Simulation summary

| crystal | space group | functional | result |
|---|---|---|---|
| As1 Te1 Zr1 | Immm | r2SCAN meta-GGA | elastic constant C<sub>44</sub> 37.5 GPa; elastic constant C<sub>55</sub> 85.6 GPa; elastic constant C<sub>66</sub> 35.0 GPa |
| Al2 C1 Fe1 Ta3 | Fd-3m | r2SCAN meta-GGA | elastic constant C<sub>11</sub> 429 GPa; elastic constant C<sub>12</sub> 98.1 GPa; elastic constant C<sub>44</sub> 155 GPa |
| Au1 Ba6 Ru1 | R-3 | r2SCAN meta-GGA | elastic constant C<sub>15</sub> -2.2 GPa |
| Bi3Te4 | Cmmm | r²SCAN+rVV10 | elastic constant C<sub>44</sub> 11.3 GPa; elastic constant C<sub>55</sub> 31.5 GPa; elastic constant C<sub>66</sub> 11.6 GPa |
| monoclinic C2H7AgN6O | P21/c | r²SCAN+rVV10 | elastic constant C<sub>11</sub> 99.7 GPa; elastic constant C<sub>12</sub> 14.2 GPa; elastic constant C<sub>13</sub> 37.7 GPa; elastic constant C<sub>22</sub> 43.4 GPa; elastic constant C<sub>23</sub> 11.3 GPa; elastic constant C<sub>33</sub> 32.8 GPa |
| Br6 Li2 Rb1 Sc1 | R-3 | r²SCAN+rVV10 | elastic constant C<sub>15</sub> 2.5 GPa |
| C<sub>18</sub>H<sub>46</sub>Cl<sub>2</sub>N<sub>2</sub>O<sub>2</sub>Si<sub>2</sub> | P-1 | r²SCAN+rVV10 | elastic constant C<sub>11</sub> 23.9 GPa; elastic constant C<sub>12</sub> 5.3 GPa; elastic constant C<sub>13</sub> 7.4 GPa; elastic constant C<sub>22</sub> 16.7 GPa; elastic constant C<sub>23</sub> 12.4 GPa; elastic constant C<sub>33</sub> 24.3 GPa |
| B6 Hf5 | Cmmm | r2SCAN meta-GGA | elastic constant C<sub>11</sub> 519 GPa; elastic constant C<sub>12</sub> 81.0 GPa; elastic constant C<sub>13</sub> 98.9 GPa; elastic constant C<sub>22</sub> 399 GPa; elastic constant C<sub>23</sub> 120 GPa; elastic constant C<sub>33</sub> 419 GPa |
| B2 YAl | - | r2SCAN meta-GGA | elastic constant C<sub>11</sub> 85.4 GPa; elastic constant C<sub>12</sub> 56.5 GPa; elastic constant C<sub>44</sub> 71.6 GPa |
| Ca2 O6 Ru1 Sc1 | P2<sub>1</sub>/c | r2SCAN meta-GGA | elastic constant C<sub>44</sub> 95.6 GPa; elastic constant C<sub>55</sub> 80.0 GPa; elastic constant C<sub>66</sub> 104 GPa; elastic constant C<sub>15</sub> -2.4 GPa; elastic constant C<sub>25</sub> 1.5 GPa; elastic constant C<sub>35</sub> -1.3 GPa |
| Na2Tl2B10O17 | C2/c | r2SCAN meta-GGA | elastic constant C<sub>44</sub> 42.1 GPa; elastic constant C<sub>55</sub> 24.6 GPa; elastic constant C<sub>66</sub> 10.4 GPa; elastic constant C<sub>15</sub> -19.9 GPa; elastic constant C<sub>25</sub> 3.7 GPa; elastic constant C<sub>35</sub> -28.7 GPa |
| Mg1 Ni2 O4 | Cm | r²SCAN+U | elastic constant C<sub>46</sub> 22.9 GPa |
| Co1 Cu2 F8 | P-1 | r²SCAN+U+rVV10 | elastic constant C<sub>24</sub> 22.3 GPa; elastic constant C<sub>25</sub> 5.3 GPa; elastic constant C<sub>26</sub> 12.7 GPa; elastic constant C<sub>34</sub> 24.5 GPa; elastic constant C<sub>35</sub> 3.4 GPa; elastic constant C<sub>36</sub> 13.8 GPa |
| Bi1 O8 Sc1 V2 | P-3m1 | r2SCAN meta-GGA | elastic constant C<sub>11</sub> 157 GPa; elastic constant C<sub>12</sub> 89.8 GPa; elastic constant C<sub>13</sub> 73.3 GPa; elastic constant C<sub>33</sub> 170 GPa; elastic constant C<sub>44</sub> 24.8 GPa; elastic constant C<sub>14</sub> 8.5 GPa |
| Au1 Sn2 Sr1 | P2<sub>1</sub>/m | r2SCAN meta-GGA | elastic constant C<sub>46</sub> 5.1 GPa |
| B2 P1 Ta3 | P6<sub>3</sub>/mmc | r2SCAN meta-GGA | elastic constant C<sub>11</sub> 403 GPa; elastic constant C<sub>12</sub> 118 GPa; elastic constant C<sub>13</sub> 175 GPa; elastic constant C<sub>33</sub> 430 GPa; elastic constant C<sub>44</sub> 220 GPa |